Calculated properties

Task: estimate the HSE06 with spin–orbit coupling result for electrons in the conduction band of MgN2Ti (Pnma).
Answer: absolute Seebeck coefficient S(T = 300 K) at doping level N = 1e+18 cm⁻³ -505 μV/K, absolute Seebeck coefficient S(T = 300 K) at doping level N = 1e+19 cm⁻³ -308 μV/K, absolute Seebeck coefficient S(T = 300 K) at doping level N = 1e+20 cm⁻³ -127 μV/K and absolute Seebeck coefficient S(T = 300 K) at doping level N = 1e+21 cm⁻³ -28 μV/K

Q: What does WC give for IrRhRuW (Pmmm) (constrained to the WRuIrCo lattice)?
A: The DOS near EF (about ±0.2 eV) is 0.447 states/eV per atom and the mean magnitude of the group velocity on the Fermi surface is 5.937 10⁵ m/s.

Task: estimate the r2SCAN result for LaAg4In8 (I4/mmm).
Answer: average Bader volume of La 25.6 Å³, average Bader volume of Ag 20.6 Å³ and average Bader volume of In 23.5 Å³

Q: What does r²SCAN+U give for MnO4Zn2 (P4322) (600 K)?
A: The κL along a in a single 100 nm grain is 3.3 W/(m·K), the b-axis lattice thermal conductivity of a single 100 nm grain is 3.3 W/(m·K) and the c-axis lattice thermal conductivity of a single 100 nm grain is 3.5 W/(m·K).

Q: What does r²SCAN shifted to the HSE06 gap with spin–orbit coupling give for Cs2Pd3Po4 (Fmmm)?
A: The refractive index along the a axis at 589 nm is 2.94, the RI at 589 nm (along b) is 2.30 and the refractive index along the c axis at 589 nm is 2.62.

Task: estimate the PBEsol result for NiRh7Pd2 (C2) (+0.8% biaxial strain in the (001) plane).
Answer: net spin moment 0.07 μ_B/atom

Task: estimate the r²SCAN+rVV10 with HSE06 band edges result for N on Se's site in Mg2In2Se5 (P-3m1) (site 2d at 1/3 2/3 0.82, in the growth that favours it most) (remark: further charges may be stable).
Answer: defect formation energy ΔHD,q (q = +1, EF = EV) 2.99 eV, defect formation energy ΔHD,q (q = 0, EF = EV) 2.71 eV and defect formation energy ΔHD,q (q = -1, EF = EV) 3.03 eV

Q: What does r2SCAN give for MgPdAg14 (Amm2)?
A: The 4d-projected local density of states at the Fermi level per eV per palladium atom is 0.15 and the 4d-projected local density of states at the Fermi level per eV per silver atom is 0.029.